Calculations on NaGaO2 (I-42d) with HSE06 hybrid DFT yield a unit cell volume (16 atoms) of 208.6 Å³.
With PET-OMAD-S (machine-learned potential), we obtain for rock-salt BaTe a unit cell volume of 334.9 Å³, a number of atoms in the cell of 8 and a volume per atom of 41.87 Å³.
Calculations on VAu5Ag2 (I4/mmm) with r2SCAN meta-GGA yield a volume of the unit cell of 274.6 Å³ and a number of atoms in the cell of 16.
With r2SCAN meta-GGA, we obtain for Ca2IrRhN2 (Pmmm) a unit cell volume (6 atoms) of 97.94 Å³.
Calculations on YSc2S3 (P-3m1) with HSE06 hybrid DFT yield a cell volume V of 111.3 Å³ and a number of formula units Z of 1.
With GGA-PBEsol, we obtain for LaPtNiSi2 (I4mm) a unit cell volume of 170.4 Å³ and a number of atoms in the cell of 10.
Calculations on NaGeI3 (P21/m) with r²SCAN+rVV10 yield a unit cell volume (Z = 2) of 350.7 Å³.
With vdW-DF-cx, we obtain for Ti6IrBi (Pm-3) a conventional cell volume (8 atoms) of 132.2 Å³.
With DFT-LDA, we obtain for BaCd2PSb (P3m1) a unit cell volume of 134.2 Å³ and a number of atoms in the cell of 5.
Calculations on NbW2AlC2 (P63/mmc) with GGA-PBEsol yield a cell volume V of 149.9 Å³ and a number of atoms in the cell of 12.
With GGA-PBEsol, we obtain for zinc-blende InP (F-43m) a unit cell volume (8 atoms) of 203.2 Å³ and a volume per atom of 25.40 Å³.
Calculations on Cs2PbPdCl6 (Fm-3m) with r²SCAN+rVV10 yield a unit-cell volume (40 atoms) of 1186 Å³ and a volume per atom of 29.66 Å³.